Simulation summary

| Crystal | Space group | Theory | Remark | Result |
|---|---|---|---|---|
| Cs2La2SSe3 | P3m1, trigonal | PET-MAD-S 1.6 (machine-learned potential) | - | unit cell volume 280.6 Å³; number of formula units Z 1; volume per atom 35.08 Å³ |
| ZrTaV10 | C2/m, monoclinic | GGA-PBEsol | - | unit cell volume 338.1 Å³; number of formula units Z 2; volume per atom 14.09 Å³ |
| TlY(SeO4)2 | P-3m1 | r²SCAN | - | unit cell volume 220.6 Å³; number of atoms in the cell 12 |
| AgRuF6 | P42/mcm, tetragonal | GGA-PBE | - | unit cell volume 240.2 Å³; number of formula units Z 2 |
| KCrO2 | Fd-3m | r2SCAN+U | - | unit cell volume 762.2 Å³; number of formula units Z 16 |
| MoP | P-6m2 | CHGNet 0.3.0 (machine-learned potential) | - | unit cell volume 29.18 Å³; number of formula units Z 1 |
| Sc2CuIn3 | P3m1, trigonal | PET-OMAD-S (machine-learned potential) | - | unit cell volume (Z = 1) 123.8 Å³; volume per atom 20.63 Å³ |
| Au2CdBi | P-6m2, hexagonal | r²SCAN | - | unit cell volume (4 atoms) 94.36 Å³; volume per atom 23.59 Å³ |
| Ge3Si7 | Imm2, orthorhombic | GFN1-xTB (tight binding) | - | unit cell volume 453.9 Å³; number of formula units Z 2 |
| layered perovskite Sr2MoO4 | I4/mmm, tetragonal | GGA-PBEsol | - | unit cell volume 192.3 Å³; number of formula units Z 2 |
| Sc2AlN3 | C2/m, monoclinic | r²SCAN | - | unit cell volume (Z = 4) 250.0 Å³ |
| La4N3H3 | P2/m, monoclinic | PET-MAD-S 1.6 (machine-learned potential) | - | unit cell volume 171.6 Å³; number of atoms in the cell 10 |
| Y6PdSi2 | P-62m, hexagonal | r²SCAN | - | unit cell volume 230.0 Å³; number of atoms in the cell 9; volume per atom 25.56 Å³ |
| Bi2OTe2 | C2/m, monoclinic | r2SCAN+D3(BJ) | - | unit cell volume (20 atoms) 585.0 Å³ |
| Au2GaBO4 | I-4, tetragonal | r²SCAN | - | unit cell volume 183.7 Å³; number of atoms in the cell 16 |
| Sn3OsWO4 | R3m, rhombohedral | r2SCAN+rVV10 | - | unit cell volume (hexagonal axes) 452.0 Å³; number of formula units Z 3 |
| Hf2VCo | Fm-3m, cubic | r²SCAN | - | unit cell volume 276.0 Å³; number of formula units Z 4 |
| scheelite-type CaMoO4 | I41/a | vdW-DF-cx | - | unit cell volume (24 atoms) 310.7 Å³ |
| CeTh2O4S2 | I4/mmm, tetragonal | r²SCAN | - | unit cell volume (Z = 2) 294.5 Å³; volume per atom 16.36 Å³ |
| copper antimony disulfide | Pmn21, orthorhombic | PBE+D3(BJ) | - | unit cell volume (8 atoms) 161.7 Å³ |
| YMn2Co2 | I4/mmm | r²SCAN | doubtful | unit cell volume (10 atoms) 155.5 Å³ |
| Au2CuSn3 | R-3c | GGA-PBEsol | - | unit cell volume (hexagonal axes) 764.4 Å³; number of atoms in the cell 36 |
| Zr6CuSn2 | P-62m | r²SCAN | - | unit cell volume 196.4 Å³; number of atoms in the cell 9 |
| RhAu8 | I4/mmm, tetragonal | SOGGA | - | unit cell volume (Z = 2) 294.1 Å³ |
| SbGaS2Te | Imm2, orthorhombic | r²SCAN | - | unit cell volume 620.3 Å³; number of atoms in the cell 20 |
| InGaAlSb3 | Cc, monoclinic | GGA-PBEsol | - | unit cell volume (Z = 4) 734.8 Å³; volume per atom 30.62 Å³ |
| KSbTeO6 | P312, trigonal | r²SCAN | - | unit cell volume 142.7 Å³; number of atoms in the cell 9 |
| aluminum bromide | P21/c, monoclinic | HSEsol | it relaxed far from the starting structure | unit cell volume 641.1 Å³; number of atoms in the cell 16 |
| CsSnTeS2 | P1, triclinic | r²SCAN | - | unit cell volume (Z = 2) 372.3 Å³ |
| SrMgPtGe2 | I-4m2, tetragonal | optB88-vdW | - | unit cell volume 210.4 Å³; number of formula units Z 2 |
| GaAlO3 | Cm, monoclinic | MACE-MPA-0+D3(BJ) (machine-learned potential) | - | unit cell volume 201.9 Å³; number of atoms in the cell 20 |
| K2PbF2Cl2 | I4/mmm, tetragonal | r²SCAN | - | unit cell volume (Z = 2) 371.5 Å³; volume per atom 26.54 Å³ |